Simulation summary

Boltzmann equation in r²SCAN gives monoclinic Sn$_{5}$Te$_{6}$ (space group C2/m, monoclinic) (temperature: 300) a mean width of the phonons, as a share of their frequency, at 300 K by the Boltzmann equation in r2SCAN of 3.91 %.